r²SCAN gives hexagonal Mn3Ta2Ge (P63/mmc, no. 194) a colour parameter L* of 79, a colour parameter a* of 0.00, a b* (CIELAB color) of 2 and a chroma in the CIE L*a*b* colour space of 2.

r²SCAN gives trigonal InAg6Ba2 (P-3m1, no. 164) a colour parameter L* of 85, a colour parameter a* of 0.00, a b* (CIELAB color) of 6 and a chroma in the CIE L*a*b* colour space of 6.

r²SCAN gives Ti2Zn5Si (Pbam) a colour parameter L* of 76, a colour parameter a* of -2, a b* (CIELAB color) of 3 and a chroma in the CIE L*a*b* colour space of 4.

r²SCAN gives tetragonal Mn2CaC2 (I4/mmm, no. 139) a colour parameter L* of 69, a colour parameter a* of 3, a b* (CIELAB color) of 13 and a chroma in the CIE L*a*b* colour space of 14.